Computed values

With r2SCAN+rVV10, we obtain for Ag₂HgGeTeS₃ (Cm) a formation enthalpy of -0.2 eV atom⁻¹.
Calculations on Zr₅MoN₆ (P3̄m1) with PET-OMAD-S (machine-learned potential) yield a lowest q = 0 optical phonon frequency ν_opt (minus sign if imaginary) of 91.95 cm⁻¹.
In the lab, SnO2 (tetragonal, hexagonal or orthorhombic) shows a density of 6.95 g/cm³. Calculations on SnO2 (I4/m) with DFT-r2SCAN yield a density of 5.501 g/cm3, an average nearest-neighbor distance ⟨dNN⟩ of 2.057 Å, a unit cell dimension a of 10.67 Å, a c of 3.197 Å and a Sn-site bond length averaged over the 6 nearest neighbours of 2.080 Å.
With r2SCAN+rVV10, we obtain for ZnIn2Cl4 (P21) a centre of gravity of the occupied Cl 3p states with respect to the top of the valence band of -2.70 eV.
Calculations on HoPo (I4/mmm) ((001) plane strained biaxially by +3%) with HSE03 (remark: doubtful: the cells may be in different spin or electronic states, so their differences needn't come from the stated change) yield a net magnetic moment μ of 0.0 Bohr magnetons per atom.
Calculations on CdHgS₂ (P4̄m2) (external pressure of 4 GPa) with DFT-r2SCAN (remark: without LO-TO splitting) yield a highest phonon wavenumber at q = 0 (without LO–TO splitting) of 303 cm⁻¹.
Calculations on Pd2As (Amm2) with DFT-r2SCAN yield a Pd–As nearest-neighbor distance of 2.48 Å.
With DFT-r2SCAN, we obtain for Zr₂Rh₂In₃ (C2/m) a shear modulus of elasticity of 38.0 GPa, an E of 102 GPa, a Poisson's ratio (μ) of 0.35, a density of 8.74 g/cm3, a bulk modulus of 106 GPa and a universal anisotropy factor AU of 2.0.
With r2SCAN+rVV10, we obtain for C28H28Cu2I2N6S2 (P-1) a ⟨q_Bader⟩(N) of -1.32 e, a ⟨q_Bader⟩(H) of 0.07 e, a ⟨q_Bader⟩(Cu) of 0.61 e, a ⟨q_Bader⟩(C) of 0.20 e, a ⟨q_Bader⟩(S) of 0.17 e and a ⟨q_Bader⟩(I) of -0.53 e.
Calculations on V₆Ge₂P (P6̄2m) with DFT-r2SCAN yield a logarithmic volume derivative of the magnetic moment of 6.60 and a bulk modulus of 121 GPa.
With DFT (LDA), we obtain for the Ba₄PBiO(100) surface (I4mm) (10.2 Å thick film) a surface electron affinity of 0.7 eV.
Calculations on ScCoNi₂B₂ (Cccm) with DFT-HSE06 yield a formation enthalpy of -0.4 eV atom⁻¹.
Calculations on RhGeTe₃ (R3̄) (at 300 kelvin) with r2SCAN+rVV10 yield a median heat-carrier speed in the most thermally conductive direction of 1.9 km/s and a median τ of heat-carrying phonons along the κ_max direction of 74 ps.
With HSE06 + spin-orbit coupling, we obtain for conduction-band electrons in Sr₄As₂O (I4/mmm) a Seebeck coefficient S at T = 300 K and doping concentration 1e+18 cm⁻³ of -353 μV K⁻¹, a Seebeck coefficient S at T = 300 K and doping concentration 1e+19 cm⁻³ of -168 μV K⁻¹ and a Seebeck coefficient S at T = 300 K and doping concentration 1e+20 cm⁻³ of -49 μV K⁻¹.
Calculations on KCr₅Te₆Se₂ (C2/m) with r2SCAN+rVV10 yield a density of states at the Fermi energy including spin-orbit interaction of 0.21 per eV per atom.
With r2SCAN+rVV10, we obtain for C₈H₁₄F₂O₅ (P1̄) an electron occupation of the 2p subshell per fluorine atom of 5.3 and a centre of gravity of the occupied F 2p states with respect to the top of the valence band of -5.09 eV.